LaTaO4 (Cmc21) was studied in r2SCAN meta-GGA (remark: signs depend on the cell's orientation), where its ionic part of the EO coefficient r<sub>51</sub> equals -12.4 pm/V, its ionic part of the EO coefficient r<sub>33</sub> equals -8.04 pm/V, its ionic part of the EO coefficient r<sub>13</sub> equals -3.97 pm/V, its ionic part of the EO coefficient r<sub>23</sub> equals -2.17 pm/V and its ionic part of the EO coefficient r<sub>42</sub> equals -0.27 pm/V.
Within r2SCAN meta-GGA, AuAgHf<sub>2</sub> (P4mm, no. 99) is found to have a mean atomic volume of 19.3 Å3/atom.
Within r2SCAN meta-GGA, SnNb<sub>4</sub>Se<sub>8</sub> (F-43m, no. 216) is found to have a mean atomic volume of 23.3 Å3/atom.
NH4Cu(HSeO3)2Cl (Pnma) was studied in HSE06 hybrid DFT, where its calculated electronic band gap equals 4.02 eV.
Within r2SCAN meta-GGA, Ti4GaPN2 (P-6m2) is found to have a main component V<sub>zz</sub> of the EFG tensor at Ga of -15.3 ×10²¹ V/m², a (V<sub>xx</sub> − V<sub>yy</sub>)/V<sub>zz</sub> at the Ga site of 0.00, a Ga NQCC (absolute value) of 63.2 MHz, a highest Ga NQR frequency of 31.6 MHz, a main component V<sub>zz</sub> of the EFG tensor at P of -2.66 ×10²¹ V/m² and a (V<sub>xx</sub> − V<sub>yy</sub>)/V<sub>zz</sub> at the P site of 0.00.
Within r2SCAN meta-GGA, Rh<sub>6</sub>La<sub>3</sub>Ge<sub>5</sub> (Pmmn, no. 59) is found to have a mean atoms-in-molecules (AIM) basin volume for La of 21.0 Å3, a mean atoms-in-molecules (AIM) basin volume for Rh of 19.4 Å3 and a mean atoms-in-molecules (AIM) basin volume for Ge of 17.4 Å3.
AgHS (Aem2, no. 39) (-1.5% equibiaxial strain in (100)) was studied in rVV10 (remark: without LO-TO splitting), where its maximum zone-center phonon frequency (no LO-TO splitting) equals 2388 1/cm.
The Br<sub>S</sub> defect in molybdenite (molybdenum(IV) sulfide) (P6<sub>3</sub>/mmc, no. 194) was studied in HSE06 hybrid DFT, where its ZPL energy for hole capture by the 0 charge state equals 0.91 eV, its Franck–Condon relaxation energy on hole trapping by the 0 charge state equals 0.20 eV, its ⟨ħω⟩ (h⁺ capture, initial q = 0) equals 28 meV, its Huang–Rhys factor S (lower bound, hole capture, q = 0) equals 7.3, its classical hole capture barrier (q = 0) equals 0.63 eV and its luminescence band maximum for radiative capture of a hole by the defect with charge 0 equals 0.71 eV.
CoSi<sub>2</sub> (111) (Fm-3m) on AgGaS<sub>2</sub> (110) (I-42d) was studied in r2SCAN+rVV10 with HSE06 band edges (remark: this method failed a lab check: a barrier's change between two metals on one substrate), where its Schottky barrier height for electrons equals 0.43 eV and its Schottky barrier height for holes equals 1.84 eV.
Au<sub>4</sub>Nb (I4/m, no. 87) was studied in HSEsol, where its calculated electronic band gap equals 0.00 eV.
Sc2BiSb (P3m1) (2 + 2 superlattice) was studied in LAK, where its density of states N(E) averaged over approximately E<sub>F</sub> ± 0.4 eV equals 0.218 states/eV per atom.
Within r2SCAN+U, rubidium manganate (Rb<sub>2</sub>MnO<sub>4</sub>) (Pnma, no. 62) (remark: the magnetic order is undecided) is found to have a maximum local magnetic moment of 0.82 Bohr magnetons, a μ<sub>0M</sub> of 0.09 T and a ferromagnetic stabilization energy relative to the lowest competing magnetic order of 0.0 meV per magnetic atom.